1. MoVCsO6 (Ima2): DFT (r2SCAN) net magnetic moment 0.00 μB/formula unit
2. OsLaH6 (R-3m): r²SCAN+SOC net magnetic moment 0.84 μB/formula unit
3. Pt4Pd (R-3m): DFT (r2SCAN) (remark: the magnetic order is undecided) net magnetic moment 1.44 μB/formula unit
4. VCo3 (Pm-3m): DFT (r2SCAN) net magnetic moment 1.8 μB/formula unit
5. Mo2Sc18SeO36 (P-3): r²SCANh net magnetic moment 0.00 μB/formula unit
6. MnCu4Te3Se (Cm): DFT (PBEsol) (remark: another spin order may be lower) net magnetic moment 3.06 μB/formula unit
7. CeMnCl3F3 (Cc): r²SCAN+U net magnetic moment 5.00 μB/formula unit
8. VInSrF6 (P312): hybrid DFT (HSE06) (remark: another spin order may be lower) net magnetic moment 2.00 μB/formula unit